{"compound": "C12H26Cl2N2O2", "space_group": "P-1", "method": "r²SCAN+rVV10", "ΔEf [eV atom⁻¹]": -0.3}
{"compound": "tetragonal intermetallic NiRh4Al5", "space_group": "P4/mmm", "method": "DFT (r2SCAN)", "width of the energy range where the principal components of Re ε differ in sign [eV]": 0.00, "mean imaginary dielectric constant ε₂ due to interband transitions at wavelengths of 800 to 2500 nm": 28}
{"compound": "monoclinic P28S5", "space_group": "Pc", "method": "r²SCAN+rVV10", "density [g/cm³]": 2.39, "decomposition energy (negative if stable) [meV/atom]": 41, "cohesive energy (E_coh) [eV atom⁻¹]": 3.49}
{"compound": "orthorhombic lanthanum praseodymium zirconium oxide (LaPrZr2O7)", "space_group": "Imma", "method": "DFT (r2SCAN)", "remark": "4f levels left out", "energy above the hull (EAH) [meV/atom]": 0.0, "density [g/cm³]": 6.07}
{"compound": "monoclinic strontium niobium fluoride (SrNbF6)", "space_group": "C2", "method": "DFT (r2SCAN)", "number of 4d electrons per niobium atom in filled states": 2.5, "DOS-weighted average of E − E_VBM over occupied Nb 4d states [eV]": -5.67, "number of 2p electrons per fluorine atom in filled states": 5.6, "DOS-weighted average of E − E_VBM over occupied F 2p states [eV]": -6.49}
{"compound": "Pt6AuAl", "space_group": "P4/mmm", "method": "DFT (r2SCAN)", "imaginary part of the dielectric constant due to interband transitions at 3 eV": 12, "imaginary part of the dielectric constant due to interband transitions at 5 eV": 5.1}
{"compound": "tetragonal AlInCu2Pd2Hf2", "space_group": "P-4m2", "method": "DFT (r2SCAN)", "EFG tensor eigenvalue Vzz for Pd [×10²¹ V/m²]": 2.49, "EFG asymmetry parameter η at the Pd site": 0.65, "absolute value of eQV_zz/h at the palladium nucleus [MHz]": 39.8, "highest Pd NQR frequency [MHz]": 11.2, "EFG tensor eigenvalue Vzz for Cu [×10²¹ V/m²]": 0.92, "EFG asymmetry parameter η at the Cu site": 0.72}
{"compound": "ZnIn4", "space_group": "I4/mmm", "method": "DFT (r2SCAN)", "calculated bandgap energy [eV]": 0.0}
{"compound": "cubic lanthanum sesquicarbide(411) surface", "space_group": "I-43d", "method": "DFT (r2SCAN)", "γ_surf [J m-2]": 0.9}
{"compound": "triclinic C2S7Cl6", "space_group": "P-1", "method": "r²SCAN+rVV10", "effective mass of holes at 18° to the b-axis [mₑ]": 3.3, "m* of holes at 11° from the a-axis [mₑ]": 4.8}
{"compound": "La4CN", "space_group": "P2/m", "method": "r²SCAN+rVV10", "remark": "metallic, and in good metals electrons carry most of the heat", "K/G": 3.09, "longitudinal sound velocity vL [km s⁻¹]": 3.12, "shear sound velocity [km s⁻¹]": 1.49, "average speed of sound [km s⁻¹]": 1.67, "ΘD [K]": 167, "minimum lattice thermal conductivity κ_min [W m-1 K-1]": 0.38}
{"compound": "rhombohedral magnesium zinc titanium oxide (MgZnTi2O6)", "space_group": "R3", "system": "(0001) surface", "method": "r²SCAN+rVV10", "γ_surf [J m-2]": 1.2}
{"compound": "Ni4Nb2O9", "space_group": "Pbcn", "system": "(001) surface, ending in half a plane of Ni over O", "method": "r²SCAN+U", "local magnetic moment of the topmost Ni atoms [μ_B]": 1.55}
{"compound": "Fr3At2IBr3Cl3", "space_group": "Cm", "method": "DFT-PBEsol", "volume [Å³ per atom]": 38}
{"compound": "cubic lanthanum magnesium arsenide (La6Mg23As)", "space_group": "Fm-3m", "method": "DFT (r2SCAN)", "electron-phonon resistivity at 300 K [μΩ cm]": 110}
{"compound": "monoclinic gallium sesquisulfide", "system": "vacancy on the Ga sublattice (V_{Ga}), at (0.16, 0.4, 0.49), Wyckoff 4a", "method": "r²SCAN with HSE06 band edges", "remark": "further charges may be stable", "zero-phonon line for hole capture in charge state -2 [eV]": 1.67, "classical activation barrier to radiationless hole capture at a centre of charge -2 [eV]": 0.03}
{"compound": "rhombohedral Ga6C3N2", "space_group": "R-3m", "method": "vdW-DF-cx", "electronic DOS in a window of about ±0.4 eV centered on the Fermi energy [states/eV per atom]": 0.061}
{"compound": "NbP6O12", "space_group": "R-3", "method": "DFT-PBEsol", "electronic DOS in a window of about ±0.4 eV centered on the Fermi energy [states/eV per atom]": 0.279}
{"compound": "orthorhombic La5B4N9", "space_group": "Pbcm", "method": "r²SCAN+SOC", "σa/τ (undoped, 900 K) [×10¹⁸ per Ω m s]": 0.00024, "intrinsic electrical conductivity in the b direction divided by the relaxation time at 900 K [×10¹⁸ per Ω m s]": 0.00040, "relaxation-time-normalized electrical conductivity of the undoped crystal parallel to the c axis at 900 K [×10¹⁸ per Ω m s]": 0.00069}
{"compound": "orthorhombic ZrAsTe", "space_group": "Immm", "method": "DFT (r2SCAN)", "solar absorptivity of the opaque material [%]": 55, "daylight transmission at 10 nm thickness [%]": 35, "width of the energy range where the principal components of Re ε differ in sign [eV]": 0.00, "mean imaginary dielectric constant ε₂ due to interband transitions at wavelengths of 800 to 2500 nm": 19}
{"compound": "tetragonal intermetallic HfTiMnCo", "space_group": "P4mm", "method": "hybrid DFT (HSE06)", "calculated bandgap energy [eV]": 0.0}
{"compound": "rhombohedral copper tin antimonide (Cu2SnSb)", "space_group": "R-3m", "method": "DFT (r2SCAN)", "remark": "doubtful: it relaxed to a cell whose proportions differ from the given one's by over 8%", "volume [Å³ per atom]": 20}
{"compound": "orthorhombic lanthanum gold carbide (La5Au2C2)", "space_group": "Pbam", "method": "DFT (r2SCAN)", "EFG tensor eigenvalue Vzz for C [×10²¹ V/m²]": -2.96, "EFG asymmetry parameter η at the C site": 0.46}
{"compound": "tetragonal magnesium silver antimonide (MgAg6Sb)", "space_group": "P4/mmm", "method": "DFT (r2SCAN)", "shear modulus μ [GPa]": 20.3, "tensile modulus [GPa]": 56.4, "Poisson's ratio ν": 0.39, "density [g/cm³]": 8.93, "bulk modulus B [GPa]": 87.0, "universal anisotropy index (5G_V/GR + KV/KR − 6)": 4.0}